Calculated properties

crystal	space group	system	theory	remark	result	experiment
Al7Ga2Mo2	C2/m	-	DFT-r2SCAN	-	interband ε2 at 0.5 eV 36; interband ε2 at 0.75 eV 20; interband ε2 at 1 eV 16; interband ε2 at 1.25 eV 20; interband ε2 at 1.5 eV 20; interband ε2 at 2 eV 18	-
RhFeSrAs2	I-4m2	-	DFT-PBEsol	-	C33 87.18 GPa; C44 34.44 GPa; Hill-averaged Poisson ratio 0.285; polycrystalline longitudinal elastic wave velocity vl 4.484 km/s; polycrystalline transverse sound velocity 2.459 km/s; elastic-constant Debye temperature TD 308.7 K	-
SmP5O14	P2_1/c	-	DFT-r2SCAN	-	electron effective mass along a direction 11° from [001] 0.54 m_e; effective electron mass at 11° to the a* axis 0.57 m_e; conduction-band effective mass along b 0.58 m_e	-
CoNdGe3	I4mm	-	DFT-r2SCAN	-	bare conduction-electron plasma energy Ep 3.55 eV; lowest principal unscreened plasma frequency 3.46 eV; lowest volume plasmon energy Ep 16.19 eV; opaque-surface solar absorptance α_sol 42 %; daylight transmittance of a 10 nm film 17 %; hyperbolic bandwidth 0.00 eV	-
CdCuTlS2	P2/c	-	r²SCAN+rVV10	-	hole mass 15° off [10−1] 0.72 m_e; hole effective mass along b 1.4 m_e; hole mass 16° off [101] 2.6 m_e	-
Ca2RhAs2	C2/m	-	DFT-r2SCAN	-	average interband ε₂ between 800 and 2500 nm 21	-
Ag3CaSr2	P-3m1	-	DFT-r2SCAN	-	interband ε2 at 3 eV 5.4; interband ε2 at 5 eV 3.2	-
GaLa6Ge2	Immm	-	DFT-r2SCAN	-	Curie transition temperature 14 K; mean-field ordering temperature 20 K; Curie–Weiss temperature 15 K; total magnon bandwidth W_mag 282 meV	-
khatyrkite (Al2Cu)	-	-	r²SCANh	-	length of lattice vector a 6.036 Å; lattice constant c 4.731 Å	a = 6.064, c = 4.874 Å (C16, Kossel technique)
Sb2TeSe2	R3m	-	r²SCAN+rVV10 shifted to the HSE06 gap	-	n(E ⊥ c) at 589 nm 5.12; c-axis refractive index at 589 nm 6.34	-
Ag2SrGeTe4	I222	-	r²SCAN+rVV10	-	interband ε2 at 3 eV 7.7; interband ε2 at 5 eV 10	-
ScSeF	C2/m	on the lattice of InSeF	HSE06+D3(BJ)	-	calculated Eg (direct) 3.523 eV	-
Sc2MgIr4Al	P4/mmm	-	DFT-r2SCAN	-	per-atom electron population of the occupied Sc(3d) states 1.9; DOS-weighted average of E − EF over occupied Sc 3d states -2.74 eV; per-atom electron population of the occupied Ir(5d) states 8.2; DOS-weighted average of E − EF over occupied Ir 5d states -2.57 eV; per-atom electron population of the occupied Al(3p) states 2.3; DOS-weighted average of E − EF over occupied Al 3p states -3.81 eV	-
La2RuRh3	P63/mmc	-	DFT-r2SCAN	-	per-atom electron population of the occupied Rh(4d) states 8.2; DOS-weighted average of E − EF over occupied Rh 4d states -2.43 eV	-
ScCsTe2	R-3m	-	r²SCAN+rVV10	-	V/N 35.4 Å³/atom	-
Zn4CuNdSr3Na2Si5	R3m	-	r²SCAN+rVV10	-	mass density 4.32 g/cm^3; E_hull (compound itself excluded from the hull) 48 meV/atom; DOS at the Fermi level 0.21 per eV per atom	-
Au7Pd	Fm-3m	-	DFT-r2SCAN	-	V/N 17.2 Å³/atom	-
Cu3Te2O6I2	C2/m	-	r²SCAN+rVV10	-	hole density-of-states effective mass 4.7 m_e; VB effective density of states at 300 K 2.6e+20 per cm³; valence-band separation Ev1 − Ev2 within the VBM spin channel 0.01 eV	-
ordered ZnTe0.5Se0.5	I-42d	-	r²SCAN with spin–orbit coupling	-	undoped electrical conductivity over relaxation time along the a axis at 900 K 0.00017 ×10¹⁸ per Ω m s; σcc/τ at zero doping and T = 900 K 0.00017 ×10¹⁸ per Ω m s	-
Fe4CaBaO7	Cc	-	r²SCAN+U	-	mass density 4.67 g/cm^3	-
Ga3O7P	R3m	-	DFT-HSE06	-	calculated E_gap 5.51 eV	-
Ru2NiHfB	P4/mmm	-	DFT-r2SCAN	-	density of states at the Fermi energy including spin-orbit interaction 0.24 per eV per atom; cohesion energy calculated with SO coupling 6.32 eV atom⁻¹	-
NbAlO3	R-3	-	DFT-r2SCAN	the magnetic order is undecided	largest atom-resolved magnetic moment 0.18 μ_B; saturation magnetisation μ_0M_s 0.00 T; energetic preference for ferromagnetism over the lowest-lying alternative ordering -1 meV per magnetic atom	-
Sc3As2	Pnma	(001) surface, ending in half a plane of As over Sc, Sc, As, Sc, Sc, As, Sc, Sc, 2 As, Sc and Sc	DFT-r2SCAN	-	outward displacement of the outermost As atoms relative to the slab centre -0.31 Å	-
InCu3Ag2(010) surface	Cm	film thickness 6.1 Å	DFT-PBEsol	-	workfunction 4.29 eV	-
NpCdO4	Cmmm	-	DFT-r2SCAN	-	hole effective mass along b 43 m_e	-
W2Zn2SrBa3O12	R3m	O monovacancy, Wyckoff position 9b at (0.17, 0.83, 0.08)	DD-RSH-CAM	further charges may be stable	transition level (2+/0) above Ev 4.49 eV; transition level (2+/0) below Ec 1.07 eV	-
Pt4Pd	C2/m	-	DFT-r2SCAN	-	formation enthalpy -0.02 eV atom⁻¹	-
In5HfY4	P4/mmm	-	DFT-r2SCAN	-	V/N 25.5 Å³/atom	-
GaInAg2Te4	I-42m	-	DFT-PBEsol	-	VRH shear modulus G 15.29 GPa; Young's modulus E in the Hill approximation 41.36 GPa; C11 58.97 GPa; C12 40.30 GPa; C13 40.72 GPa; C33 60.43 GPa	-
CuMnS2	P-4m2	-	DFT-r2SCAN	-	formation enthalpy -0.69 eV atom⁻¹	-
SrPt3Ga2	P6/mmm	-	HSEsol+SOC	-	calculated E_gap 0.00 eV	-